DFT results

formula	symmetry	theory	result
trigonal C<sub>10</sub>NiW<sub>10</sub>	#156	r2SCAN meta-GGA	volume of the unit cell 224.5 Å³; number of formula units Z 1; volume per atom 10.69 Å³
cubic Mg<sub>3</sub>NSb	#221	HSE06 hybrid DFT	volume of the unit cell (5 atoms) 81.53 Å³; volume per atom 16.31 Å³
Zr2AgIn	Cmmm	PET-OMAD-S (machine-learned potential)	volume of the unit cell 161.2 Å³; number of atoms in the cell 8
rhombohedral Mg<sub>7</sub>S<sub>5</sub>SeTe	#160	DFT (PBEsol)	volume of the unit cell (hexagonal axes, Z = 3) 794.5 Å³
monoclinic MnRhSb<sub>6</sub>	#12	PET-OMat-S (machine-learned potential)	volume of the unit cell 825.2 Å³; number of atoms in the cell 32; volume per atom 25.79 Å³
tetragonal Fe<sub>2</sub>RuZn<sub>3</sub>	#123	r2SCAN meta-GGA	volume of the unit cell (6 atoms) 78.02 Å³; volume per atom 13.00 Å³
orthorhombic S<sub>2</sub>SeSn<sub>3</sub>	#71	DFT (PBE)	volume of the unit cell (12 atoms) 315.9 Å³
monoclinic Al<sub>4</sub>Hf<sub>3</sub>Zr<sub>5</sub>	#8	HISS	volume of the unit cell 501.2 Å³; number of formula units Z 2
orthorhombic Sn<sub>2</sub>Th	#63	r2SCAN meta-GGA	volume of the unit cell 343.0 Å³; number of formula units Z 4; volume per atom 28.58 Å³
tetragonal Ag<sub>5</sub>Mg<sub>4</sub>Sc	#123	TM	volume of the unit cell 180.7 Å³; number of formula units Z 1
hexagonal Te<sub>2</sub>ZnZr<sub>6</sub>	#189	r2SCAN meta-GGA	volume of the unit cell 196.5 Å³; number of atoms in the cell 9
tetragonal CuHfRh<sub>2</sub>	#123	optPBE-vdW	volume of the unit cell 60.15 Å³; number of formula units Z 1
cubic AlCaHfIr	#216	DFT-LDA	volume of the unit cell 273.5 Å³; number of formula units Z 4
rhombohedral S<sub>4</sub>Se<sub>2</sub>Ta<sub>2</sub>V	#160	r²SCAN+rVV10	volume of the unit cell (hexagonal axes, 27 atoms) 538.4 Å³
monoclinic Be<sub>2</sub>MgSe<sub>4</sub>Zn	#7	r²SCAN+rVV10	volume of the unit cell 325.9 Å³; number of formula units Z 2; volume per atom 20.37 Å³
tetragonal BiGaPt<sub>2</sub>Zr<sub>2</sub>	#122	r2SCAN meta-GGA	volume of the unit cell 512.4 Å³; number of atoms in the cell 24; volume per atom 21.35 Å³
In2Ga2SeTe3	Fmm2	DFT (PBE)	volume of the unit cell 979.3 Å³; number of formula units Z 4
NiAs-type CoSb	P63/mmc	AM05	volume of the unit cell (4 atoms) 65.46 Å³
triclinic Ag<sub>2</sub>Hg<sub>3</sub>S<sub>4</sub>	#2	r²SCAN+rVV10	volume of the unit cell 203.2 Å³; number of formula units Z 1; volume per atom 22.58 Å³
hexagonal sodium antimonide	#194	DFT (PBEsol)	volume of the unit cell 231.8 Å³; number of formula units Z 2; volume per atom 28.97 Å³
C15 LaNi2	Fd-3m	PET-OMat-S (machine-learned potential)	volume of the unit cell (24 atoms) 395.9 Å³
orthorhombic manganese monoxide	#36	r²SCAN+U	volume of the unit cell 528.4 Å³; number of atoms in the cell 40
tetragonal O<sub>4</sub>RuW	#109	r2SCAN meta-GGA	volume of the unit cell 262.1 Å³; number of formula units Z 4
BaGeS2	Pm	optB88-vdW	volume of the unit cell (Z = 1) 109.1 Å³
tetragonal N<sub>5</sub>Sc<sub>4</sub>Y	#139	PET-OMAD-S (machine-learned potential)	volume of the unit cell 236.7 Å³; number of formula units Z 2
orthorhombic Ge<sub>3</sub>La<sub>3</sub>Sc	#62	r2SCAN meta-GGA	volume of the unit cell 1476 Å³; number of atoms in the cell 56; volume per atom 26.36 Å³
TiMoS4	Pm	DFT-LDA	volume of the unit cell 101.2 Å³; number of formula units Z 1
BaZnO2	Cmcm	mBEEF	volume of the unit cell 253.1 Å³; number of formula units Z 4
tetragonal AgSn<sub>2</sub>	#140	HSE06 hybrid DFT	volume of the unit cell 285.9 Å³; number of formula units Z 4
rhombohedral AsIn<sub>5</sub>P<sub>2</sub>Sb<sub>2</sub>	#160	HISS	volume of the unit cell (hexagonal axes, 30 atoms) 875.6 Å³
monoclinic C<sub>2</sub>KN<sub>2</sub>Na	#15	PET-OMAD-S (machine-learned potential)	volume of the unit cell 448.2 Å³; number of formula units Z 4
tetragonal strontium trisulfide	#113	BEEF-vdW	volume of the unit cell (8 atoms) 187.4 Å³; volume per atom 23.42 Å³